We ran DFT (LDA) on MoTe2 (space group P2_1/m) and found that its volume of the unit cell is 297.5 Å³ and its number of formula units Z is 4.
We ran revTPSS on Ru2Si3 (space group Pbcn) and found that its volume of the unit cell is 542.4 Å³, its number of atoms in the cell is 40 and its volume per atom is 13.56 Å³.